First-principles data

Compound & Symmetry & System & Functional & Remark & Result \\
\hline
orthorhombic Os$_{2}$GeSi$_{2}$ & Pbcn & - & DFT-r2SCAN & - & atomic volume 14.5 Å^3/atom \\
orthorhombic Hf$_{2}$TaGe$_{6}$ & C222 & - & DFT-r2SCAN & - & incompressibility 139 GPa \\
tetragonal Sr$_{2}$AlO$_{3}$F & P4/nmm & - & DFT-r2SCAN & - & incompressibility 118 GPa \\
tetragonal CaMnRhP$_{2}$ & I$\bar{4}$m2 & - & DFT-HSE06 & - & incompressibility 109 GPa \\
tetragonal CeTiGe & P4/nmm & - & DFT-r2SCAN & - & real part of the relative permittivity at 633 nm 7.6; imaginary dielectric function ε$_{2}$(633 nm) 19 \\
LaAl3(BO3)4 & R32 & - & DFT-r2SCAN & signs depend on the cell's orientation & r11 Pockels coefficient -1.14 pm/V; r41 Pockels coefficient 0.03 pm/V \\
orthorhombic MnInAlS$_{4}$ & Pnma & - & DFT-r2SCAN & without LO-TO splitting & highest-frequency Γ mode without LO–TO splitting 488 cm-1 \\
monoclinic zirconium(IV) oxide & - & $\mathrm{La_{Zr}}$-$\mathrm{Mg_{Zr}}$ associate & DFT-HSE06 & the host may rearrange around La_Zr–Mg_Zr(0) & E$_{bind}$ (neutral defects, positive means attraction) 1.07 eV \\